Computed values

Mg2AuRh in P4/mmm, tetragonal by r2SCAN+rVV10 => unit cell volume 62.64 Å³, number of formula units Z 1
K3NaAg2SbBi in Pm, monoclinic by DFT-HSE06 => unit cell volume (Z = 1) 270.0 Å³, volume per atom 33.75 Å³
Hg4MnSe4Te in I-4, tetragonal by DFT-PBEsol => unit cell volume 576.0 Å³, number of formula units Z 2
WSe2 in R-3m, rhombohedral by r2SCAN+rVV10 => unit cell volume (hexagonal axes, Z = 6) 369.9 Å³
TiSiC2 in R3m by PET-OMat-S (machine-learned potential) => unit cell volume (hexagonal axes, 12 atoms) 143.2 Å³, volume per atom 11.93 Å³
SrSc2NbO6 in Pmc21, orthorhombic by MACE-MPA-0 (machine-learned potential) => unit cell volume 245.1 Å³, number of atoms in the cell 20, volume per atom 12.26 Å³
BAl3P3Sb in P3m1 by DFT-PBEsol => unit cell volume 160.0 Å³, number of atoms in the cell 8, volume per atom 20.00 Å³
AgAlSi2As2P2 in P-4 by DFT-r2SCAN => unit cell volume 333.3 Å³, number of formula units Z 2